Q: What does r2SCAN+rVV10 give for a-SiO2-Y2O3-Al2O3 (24.3 mol% Y2O3 and 7.2 mol% Al2O3, balance SiO2) (remark: a learned potential made the glass)?
A: The density is 3.56 g/cc.

Task: estimate the r2SCAN+rVV10 result for WSe5 (P21).
Answer: density 6.45 g/cc, formation energy with respect to competing phases 32 meV atom⁻¹ and E_coh per atom 3.93 eV per atom

Task: estimate the r2SCAN+rVV10 result for La3RhC4 (Immm).
Answer: density 7.30 g/cc, formation energy with respect to competing phases 173 meV atom⁻¹, E_coh per atom 6.44 eV per atom and electronic DOS g(EF) 0.48 per eV per atom

Task: estimate the r2SCAN+rVV10 result for CaBr2·2H2O (C2/m).
Answer: density 2.66 g/cc, formation energy with respect to competing phases 11 meV atom⁻¹ and E_coh per atom 3.74 eV per atom

Q: What does r2SCAN+U+rVV10 give for Pb2Mn3O8 (C2/m)?
A: The density is 6.96 g/cc and the formation energy with respect to competing phases is -3 meV atom⁻¹.

Q: What does r2SCAN give for HfPd5 (Cmmm)?
A: The density is 12.64 g/cc, the average nearest-neighbor distance is 2.773 Å, the a-axis length is 3.997 Å, the length of lattice vector b is 11.70 Å, the unit-cell edge length c is 3.991 Å and the mean Hf-site bond distance (CN = 12) is 2.793 Å.

Q: What does r2SCAN+rVV10 give for amorphous Si69Ba31 oxynitride with 50% N (remark: a learned potential made the glass)?
A: The density is 3.86 g/cc.

Q: What does r2SCAN+rVV10 give for PbO (Cmcm)?
A: The density is 9.70 g/cc, the formation energy with respect to competing phases is 53 meV atom⁻¹ and the E_coh per atom is 4.19 eV per atom.
As measured, PbO (phase not stated) has a density of 9.53 g/cm³ and a cohesive energy of 661.5 kJ/mol (298 K).

Task: estimate the r2SCAN+rVV10 result for a-Ge45Se39Ga16 (remark: a learned potential made the glass).
Answer: density 4.960 g/cc, Young's modulus (Y) 49.507 GPa, CN_avg 3.397, mean bond distance 2.474 Å and formation energy per atom -0.183 eV per atom

Q: What does r2SCAN give for Sr2YSnN3 (I-42m)?
A: The density is 5.19 g/cc, the formation energy with respect to competing phases is 125 meV atom⁻¹ and the E_coh per atom is 4.56 eV per atom.

Q: What does r2SCAN give for Sr3Ni3Ga4 (R3m)?
A: The density is 5.60 g/cc, the formation energy with respect to competing phases is -23 meV atom⁻¹, the E_coh per atom is 3.54 eV per atom and the electronic DOS g(EF) is 0.25 per eV per atom.

Task: estimate the r2SCAN+rVV10 result for CdIn2S4 (Fd-3m).
Answer: density 4.86 g/cc, formation energy with respect to competing phases -43 meV atom⁻¹ and E_coh per atom 3.51 eV per atom
Measurements on it find a density of 4.934 g/cm³ (spinel, calculated from X-ray cell).

Task: estimate the r2SCAN result for A15 Ti3Ir.
Answer: density 8.90 g/cc

Q: What does r2SCAN give for YCu2Si (Cmcm)?
A: The density is 6.01 g/cc, the formation energy with respect to competing phases is 16 meV atom⁻¹, the E_coh per atom is 4.68 eV per atom and the electronic DOS g(EF) is 0.39 per eV per atom.

Task: estimate the r2SCAN result for Hf3SnO8 (P-1).
Answer: density 9.31 g/cc, formation energy with respect to competing phases 41 meV atom⁻¹ and E_coh per atom 7.03 eV per atom

Q: What does PBEsol give for ZrNbNi6 (Cmmm)?
A: The density is 9.06 g/cc, the formation energy with respect to competing phases is 41 meV atom⁻¹ and the electronic DOS g(EF) is 0.44 per eV per atom.